{"formula": "FrKTe₄", "sg": "P4/mmm", "xc": "r²SCAN+rVV10", "Vzz at the Fr nucleus [×10²¹ V/m²]": -30.5, "electric field gradient asymmetry η at the francium nucleus": 0.00, "Vzz at the K nucleus [×10²¹ V/m²]": -1.37, "electric field gradient asymmetry η at the potassium nucleus": 0.00, "magnitude of the K quadrupole coupling constant [MHz]": 2.00, "frequency of the uppermost K NQR line [MHz]": 1.00}
{"formula": "filled skutterudite LaRu₄Sb₁₂", "xc": "vdW-DF2", "elastic tensor component C33 [GPa]": 138, "elastic tensor component C44 [GPa]": 31.2, "elastic tensor component C66 [GPa]": 31.2}
{"formula": "HgAs₂O₆", "sg": "P3̄1m", "case": "CB electrons", "xc": "r²SCAN+SOC", "maximum power factor per unit relaxation time (PF/τ) at 300 K [×10¹⁰ W/(m K² s)]": 2.0, "maximum power factor per unit relaxation time (PF/τ) at 600 K [×10¹⁰ W/(m K² s)]": 5.4, "maximum power factor per unit relaxation time (PF/τ) at 900 K [×10¹⁰ W/(m K² s)]": 9.7}
{"formula": "Tl₂OsI₂Br₄", "sg": "C2/m", "xc": "HSE06 hybrid DFT", "calculated direct gap Eg^dir [eV]": 1.24}
{"formula": "Sr₃Pd₂Ga₉", "sg": "Immm", "xc": "r2SCAN meta-GGA", "imaginary dielectric function ε2 (interband only) at 3 eV": 14, "imaginary dielectric function ε2 (interband only) at 5 eV": 5.6}
{"formula": "Ti6CrSn2", "sg": "P-62m", "xc": "r2SCAN meta-GGA", "average Cr spin magnetic moment within the atomic sphere [μ_B]": 2.07}
{"formula": "Y₂Rh₅InGa₂", "sg": "P4/mbm", "xc": "r2SCAN meta-GGA", "Drude plasma frequency [eV]": 3.63, "Fermi-surface rms average of vF [×10⁵ m/s]": 4.27, "resistivity–mean free path product (ρλ) [×10⁻¹⁶ Ω m²]": 17.9, "minimum plasma energy ħω_p [eV]": 2.58, "largest principal plasma frequency [eV]": 5.13, "ρλ along the most favorable axis [×10⁻¹⁶ Ω m²]": 9.98}
{"formula": "HfOsGe", "sg": "P6̄2m", "xc": "r2SCAN meta-GGA", "shortest Os–Ge distance [Å]": 2.51, "shortest Hf–Ge distance [Å]": 2.76}
{"formula": "Mg₄Pt₅Sb₄", "sg": "R3m", "xc": "r2SCAN meta-GGA", "dip position in the reflection spectrum [nm]": 510, "reflectance R(λ_dip) [%]": 36}
{"formula": "YbOsB4", "sg": "Pbam", "xc": "r2SCAN meta-GGA", "magnetic moment [μ_B/atom]": 0.00}
{"formula": "Hg(IO3)2", "sg": "P21", "case": "electrons", "xc": "r²SCAN+SOC", "S (900 K, doping 1e+18 cm⁻³) [μV/K]": -728, "S (900 K, doping 1e+19 cm⁻³) [μV/K]": -530, "S (900 K, doping 1e+20 cm⁻³) [μV/K]": -333, "S (900 K, doping 1e+21 cm⁻³) [μV/K]": -148}
{"formula": "YFe₂Si₂B", "sg": "P4/mmm", "xc": "r2SCAN meta-GGA", "⟨ε2^inter⟩ (800–2500 nm)": 26}